Compound, Space group, Method, Result
Au5Y6, Immm, r²SCAN, states at Fermi level with spin-orbit coupling 0.63 per eV per atom
CsNbSe4Tl2, I222, r2SCAN+rVV10, states at Fermi level with spin-orbit coupling 0.009 per eV per atom
La6Rh2IrN, R3, r²SCAN, states at Fermi level with spin-orbit coupling 0.37 per eV per atom; cohesive energy with spin-orbit coupling 5.24 eV/atom
HgSbAs, P3m1, r2SCAN+rVV10, states at Fermi level with spin-orbit coupling 0.28 per eV per atom
InIr3Te5, P2/m, r²SCAN, states at Fermi level with spin-orbit coupling 0.22 per eV per atom
Ni2SeTaTe, Pnma, r2SCAN+rVV10, states at Fermi level with spin-orbit coupling 0.53 per eV per atom
CaLa2Ir, R-3m, r²SCAN, states at Fermi level with spin-orbit coupling 0.94 per eV per atom; cohesive energy with spin-orbit coupling 4.50 eV/atom
SrPdAuAs2, P4/nmm, r²SCAN, states at Fermi level with spin-orbit coupling 0.27 per eV per atom
Rh2SbSn, Pmn21, r²SCAN, states at Fermi level with spin-orbit coupling 0.17 per eV per atom
Ir3Mg2PtSi4, P-4m2, r²SCAN, states at Fermi level with spin-orbit coupling 0.34 per eV per atom; cohesive energy with spin-orbit coupling 5.32 eV/atom
Ag2IrMg8, C2/m, r²SCAN, states at Fermi level with spin-orbit coupling 0.34 per eV per atom
Ni3Pt4Ru2, C2/m, r²SCAN, states at Fermi level with spin-orbit coupling 1.12 per eV per atom; cohesive energy with spin-orbit coupling 5.16 eV/atom
Pa7Tl, Fm-3m, r²SCAN, states at Fermi level with spin-orbit coupling 1.70 per eV per atom
As3AuLa2Pd4, P-4m2, r²SCAN, states at Fermi level with spin-orbit coupling 0.46 per eV per atom
Au4Ba3Sb4, Immm, r2SCAN+rVV10, states at Fermi level with spin-orbit coupling 0.30 per eV per atom
Nb2Pd4Au3, C2/m, r²SCAN, states at Fermi level with spin-orbit coupling 0.34 per eV per atom
Ca3Rh2Pt2Ge4, Immm, r²SCAN, states at Fermi level with spin-orbit coupling 0.39 per eV per atom
InTa3, P4/mmm, r²SCAN, states at Fermi level with spin-orbit coupling 0.53 per eV per atom
Mg3TiPt2, Fd-3m, r²SCAN, states at Fermi level with spin-orbit coupling 0.48 per eV per atom; cohesive energy with spin-orbit coupling 4.11 eV/atom
Cu2Au4ZnIn, R-3m, r²SCAN, states at Fermi level with spin-orbit coupling 0.28 per eV per atom
CrSe4Tl2U, P2/m, r2SCAN+rVV10, states at Fermi level with spin-orbit coupling 0.36 per eV per atom
BaCs2O12Os3, R-3m, r²SCAN, states at Fermi level with spin-orbit coupling 0.12 per eV per atom
Pt3Y2Zn, P63/mmc, r²SCAN, states at Fermi level with spin-orbit coupling 0.48 per eV per atom; cohesive energy with spin-orbit coupling 5.28 eV/atom
Ag3Ba2Sn6, P-62m, r²SCAN, states at Fermi level with spin-orbit coupling 0.38 per eV per atom
NiSbV, P4/nmm, r²SCAN, states at Fermi level with spin-orbit coupling 0.51 per eV per atom
AgGe2Te4, P-42m, r2SCAN+rVV10, states at Fermi level with spin-orbit coupling 0.44 per eV per atom
AuIn4Pt3Sr2, P-4m2, r²SCAN, states at Fermi level with spin-orbit coupling 0.46 per eV per atom
AuCuTa2, Pmm2, r²SCAN, states at Fermi level with spin-orbit coupling 0.47 per eV per atom
CaY4Te5, I4/m, r2SCAN+rVV10, states at Fermi level with spin-orbit coupling 0.51 per eV per atom
La6Mg5Sb, Cmmm, r²SCAN, states at Fermi level with spin-orbit coupling 0.79 per eV per atom
LaIr3, R-3m, r²SCAN, states at Fermi level with spin-orbit coupling 0.80 per eV per atom; cohesive energy with spin-orbit coupling 6.34 eV/atom
B2Hf2Ru5W, P4/mbm, r²SCAN, states at Fermi level with spin-orbit coupling 0.17 per eV per atom; cohesive energy with spin-orbit coupling 6.90 eV/atom